First-principles data

HSE predicts that the (N_S–V_W) defect complex in 2H-WS2 (remark: N_S–v_W(-3) may not be converged) has a net spin moment (charge -3) of 0 μB.
HSE gives the (Si_Ga–Sn_Ga) defect complex in wurtzite GaN a net spin moment (charge +2) of 0 μB.
HSE gives the (Al_Hf–Al_Hf) defect complex in ZrHfO4 [Pc] (ordered alloy phase) (remark: the host may rearrange around Al_Hf–Al_Hf(0)) a net spin moment (charge 0) of 0 μB.
HSE gives N on As's site in zinc-blende GaAs [F-43m] a net spin moment (charge 0) of 0 μB.
HSE gives the (N_O–N_O) defect complex in α-quartz SiO2 (remark: the host may rearrange around N_O–N_O(+2)) a net spin moment (charge +2) of 0 μB.
HSE predicts that C on O's site next to interstitial Cu in α-Al2O3 [R-3c] (remark: C_O–Cu_i(+5) can rearrange into a lower defect; C_O–Cu_i(+5) may not be converged; the host may rearrange around C_O–Cu_i(+5); a level of C_O–Cu_i may be missing) has a net spin moment (charge +5) of 0 μB.
HSE gives Ca on Al's site next to S on N's site in wurtzite AlN [P63mc] a net spin moment (charge +2) of 2 μB, a net spin moment (charge +1) of 1 μB and a net spin moment (charge 0) of 0 μB.
HSE gives the (V_S–H_i) defect complex in 2H-MoS2 a net spin moment (charge +1) of 0 μB, a net spin moment (charge 0) of 1 μB and a net spin moment (charge -1) of 2 μB.
HSE predicts that the (Cl_Te–P_Te) defect complex in zinc blende CdTe has a net spin moment (charge 0) of 0 μB.
HSE gives the (Mg_Si–V_Si) defect complex in 4H-SiC (remark: Mg_Si–v_Si(-3) can rearrange into a lower defect; Mg_Si–v_Si can rearrange into a lower defect) a net spin moment (charge -3) of 3 μB.
HSE gives Mg on Zn's site next to interstitial Li in wurtzite ZnO [P63mc] a net spin moment (charge +1) of 0 μB.
HSE predicts that the (F_i–O_i) defect complex in diamond-cubic Ge has a net spin moment (charge +1) of 0 μB and a net spin moment (charge -1) of 0 μB.
HSE predicts that the (V_O–H_i) defect complex in monoclinic ZrO2 has a net spin moment (charge +3) of 0 μB, a net spin moment (charge -1) of 0 μB and a net spin moment (charge -2) of 1 μB.
HSE predicts that a vacancy of La next to a vacancy of O in rhombohedral LaAlO3 [R-3c] has a net spin moment (charge +2) of 3 μB, a net spin moment (charge +1) of 2 μB, a net spin moment (charge 0) of 1 μB, a net spin moment (charge -1) of 0 μB, a net spin moment (charge -2) of 1 μB and a net spin moment (charge -3) of 0 μB.
HSE gives the (Si_Ge–V_Ge) defect complex in alpha-quartz GeO2 (remark: Si_Ge–v_Ge(0) has rearranged away from the named sites; the host may rearrange around Si_Ge–v_Ge(0); Si_Ge–v_Ge can rearrange into a lower defect) a net spin moment (charge 0) of 0 μB.
HSE gives O_i in monoclinic Ga2O3 a net spin moment (charge +1) of 1 μB, a net spin moment (charge 0) of 0 μB and a net spin moment (charge -2) of 0 μB.
HSE predicts that the (Sn_Ga–W_In) defect complex in ZnGaInO4 [P2/m] (ordered alloy phase) (remark: Sn_Ga–W_In(+3) can rearrange into a lower defect) has a net spin moment (charge +3) of 1 μB.
HSE gives the (Lu_Hf–Si_Hf) defect complex in monoclinic HfO2 [P21/c] (remark: some electrons of Lu_Hf–Si_Hf(-2) may be the host's own) a net spin moment (charge -2) of 1 μB.
HSE gives the (Mg_Ti–Nb_Ti) defect complex in anatase TiO2 [I41/amd] (remark: the host may rearrange around Mg_Ti–Nb_Ti(+2)) a net spin moment (charge +2) of 1 μB.
HSE gives the (H_i–O_i) defect complex in zinc blende SiGe (ordered alloy phase) a net spin moment (charge +1) of 0 μB and a net spin moment (charge -1) of 0 μB.
HSE gives the (Bi_Si–Cl_i) defect complex in Si-I (remark: Bi_Si–Cl_i(+2) is lower with its parts further apart) a net spin moment (charge +2) of 0 μB.
HSE gives the (C_N–H_i) defect complex in h-BN [P63/mmc] a net spin moment (charge 0) of 0 μB.
HSE predicts that P vacancy in zinc-blende InP [F-43m] has a net spin moment (charge +3) of 0 μB, a net spin moment (charge +1) of 0 μB and a net spin moment (charge -1) of 0 μB.
HSE predicts that Ca on Y's site next to a vacancy of Y in cubic Y2O3 [Ia-3] (remark: the host may rearrange around Ca_Y–v_Y(0); another spin is within 0.1 eV) has a net spin moment (charge 0) of 0 μB.
HSE gives Si on In's site next to Sn on In's site in CuAu-I ordered InGaAs2 [P-4m2] (an ordered alloy) a net spin moment (charge +2) of 0 μB.